| Crystal | Symmetry | System | Method | Remark | Result |
|---|---|---|---|---|---|
| β-platinic oxide | - | bands: hse06, direction: fastest, kelvin: 300, field: 20, length: 50, deformation: 0.5 | ensemble Monte Carlo (on r2SCAN's valleys corrected by HSE06, with an input set by hand) | with an input chosen by hand | electron drift velocity under an applied field of 20 kV/cm 0.286 10⁷ cm/s; average energy per electron in an electric field of 20 kV/cm 0.046 eV; electron ⟨v⟩ over the first 50 nm travelled at F = 20 kV/cm 0.25 10⁷ cm/s; μ_e along the field (Monte Carlo) 190 cm2/V·s |
| neodymium copper oxide (Nd2CuO4) | Cmce, #64 | - | DFT-r2SCAN | - | C11 248 GPa; C12 102 GPa; C13 104 GPa; C22 277 GPa; C23 110 GPa; C33 177 GPa |
| C16H12F4N2 | P21/c, #14 | - | DFT-HSE06 | - | theoretical minimum direct band gap 4.23 eV; theoretical electronic band gap E_g with SOC included 4.22 eV |
| Au2 Ca3 Ge3 | Cmcm, #63 | - | DFT-r2SCAN | - | R(450 nm) 49 %; R(550 nm) 47 %; R(633 nm) 43 %; R(650 nm) 44 % |